Calculated properties

derived from AMSET without the carriers' screening of phonons (r2SCAN's bands fitted to HSE06's, with spin-orbit coupling), and from the phonons' Boltzmann equation (r2SCAN) predicts that BaTa8O14 in Pbam has a p-type zT_max at 600 K with κ_lat extrapolated from 300 K of 0.0165.